Calculated properties

ReTaP$_{2}$ (P$\bar{6}$m2), (20$\bar{2}$3) facet by r2SCAN => surface energy 1.66 J/m2
Mg$_{5}$Sb (Cmmm) by r2SCAN => elastic constant (C44) 22.3 GPa, elastic constant (C55) 33.4 GPa, elastic constant (C66) 17.8 GPa
SrCaGaGe (Amm2) by r2SCAN => interband ε2 (0.5 eV) 2.2, interband ε2 (0.75 eV) 4.7, interband ε2 (1 eV) 9.3, interband ε2 (1.25 eV) 8.7, interband ε2 (1.5 eV) 14, interband ε2 (2 eV) 18
ZrMg$_{4}$Sc$_{5}$ (P4/mmm) by r2SCAN => resistivity times mean free path along worst axis 53.6 ×10⁻¹⁶ Ω m²
monoclinic cesium hydrogen sulfate, (010) facet, top layer half a plane of O, then O by r2SCAN => calculated gap at face 5.89 eV
Na4P2S6 (C2/m) by r2SCAN => volume 22.7 Å³/atom
Sr2AcTaN4 (Pmn21) by r2SCAN => nearest neighbours (Ta–N) 1.93 Å, nearest neighbours (Ac–N) 2.41 Å, nearest neighbours (Sr–N) 2.43 Å
NaMoF6 (C2/m) by r²SCAN+U and HSE06 => strongest infrared line 638 cm-1, strongest infrared line's intensity 600 km/mol, total infrared intensity 2178 km/mol, highest polar longitudinal frequency 729 cm-1
Ti$_{4}$MgS$_{7}$ (P$\bar{3}$m1) by r²SCAN+rVV10, from the Fermi surface => mean plasma frequency 1.59 eV
Pt$_{2}$SrBaAs$_{2}$ (P$\bar{3}$m1) by r²SCAN+rVV10 => reflectance (450 nm) 37 %, reflectance (550 nm) 43 %, reflectance (633 nm) 57 %, reflectance (650 nm) 58 %
Ga2Ge (Pmna) by r2SCAN => volume 20.5 Å³/atom
ordered Sr$_{0.5}$Ca$_{0.5}$S (P4/mmm), (001) plane strained biaxially by +3%, remaining dimensions unchanged by HSE06 => calculated smallest direct gap 3.490 eV